Simulation summary

Crystal  Space group  Theory  Remark  Result
Sn$_2$CuPdNi$_4$  R-3m  PET-OMat-S (machine-learned potential)  -  volume of the conventional unit cell (hexagonal axes, 24 atoms) 329.6 Å³
Pb$_2$K$_2$As$_4$S$_9$  P1  r²SCAN+rVV10  -  volume of the conventional unit cell 455.4 Å³; number of formula units Z 1; volume per atom 26.79 Å³
PtCo$_2$Fe  P4/mmm  HISS  doubtful: it relaxed to a cell whose proportions differ from the given one's by over 8%  volume of the conventional unit cell (Z = 1) 52.48 Å³
Cd5ZnSe4Te2  P3m1  r²SCAN  -  volume of the conventional unit cell 358.8 Å³; number of formula units Z 1
Zr2Sn  P63/mmc  r²SCAN  -  volume of the conventional unit cell 132.5 Å³; number of atoms in the cell 6
GeBi2Te4  R-3m  rev-vdW-DF2  -  volume of the conventional unit cell (hexagonal axes, Z = 3) 661.2 Å³
RhCeAs  P-6m2  r²SCAN  -  volume of the conventional unit cell 60.45 Å³; number of atoms in the cell 3; volume per atom 20.15 Å³
In$_3$AsSe$_3$  P6$_3$mc  r²SCAN+rVV10  -  volume of the conventional unit cell 404.5 Å³; number of atoms in the cell 14
Fe$_8$Co  I4/mmm  EAM (force field)  -  volume of the conventional unit cell 211.5 Å³; number of formula units Z 2; volume per atom 11.75 Å³
HgCd$_2$MgTe$_4$  Cm  SevenNet-l3i5+D3(BJ) (machine-learned potential)  -  volume of the conventional unit cell 552.0 Å³; number of formula units Z 2; volume per atom 34.50 Å³
hafnium silicon selenide  P4/nmm  GGA-PBEsol  -  volume of the conventional unit cell (Z = 2) 105.8 Å³; volume per atom 17.63 Å³
Ag$_2$LiCl$_3$  P-3m1  r²SCAN  -  volume of the conventional unit cell (6 atoms) 119.6 Å³